Calculated properties

r²SCAN gives HfLi2SSe2 (space group #71) an electron effective mass along the b axis of 0.30 m₀, an electron mass parallel to the a-axis of 0.35 m₀ and an effective mass of electrons along the crystallographic c axis of 2.2 m₀.